Crystal, Symmetry, Theory, Bulk modulus in HSE06 [GPa], Shear modulus in HSE06 [GPa], Young's modulus in HSE06 [GPa]
tetragonal Hf₂Si (dihafnium silicide), I4/mcm, hybrid DFT (HSE06), 149, 111, 267
monoclinic Cu₂CdSnTeSe₃, Cm, hybrid DFT (HSE06), 53, 22, 58.1